Calculated properties

crystal; space group; functional; result
ordered Hf0.5Ti0.5O2; Pmmm; PET-OMat-S (machine-learned potential); unit-cell volume (12 atoms) 141.0 Å³
CdLu2Se4; Fd-3m; r²SCAN+rVV10; "unit cell volume (Z = 8) 1520 Å³; volume per atom 27.15 Å³"
CaPtRuSi2; I-4m2; DFT-LDA; unit-cell volume (Z = 2) 162.6 Å³
AsCuSiTi; P4/nmm; DFT (r2SCAN); "cell volume V 116.6 Å³; number of atoms in the cell 8"